Q: What does r2SCAN give for ordered Hf11In6.5Ga3.5 (I4mm)?
A: The total magnetic moment per atom is 0.00 μB/atom.

Task: estimate the r2SCAN result for C40 tantalum disilicide (P6422).
Answer: mean linear CTE at 300 K 7.2 ppm/°C, linear thermal expansivity α averaged over the range 300–1000 K 7.9 ppm/°C, full-QHA average linear expansion coefficient α at 300 K 7.4 ppm/°C, average Gruneisen parameter at 300 K 1.63, thermal pressure slope αV·KT at 300 K 4.1 MPa/K and zero-point volume expansion 0.46 % of volume
Measurements on it find a linear thermal expansion coefficient of 8.8 10⁻⁶/K (298 K).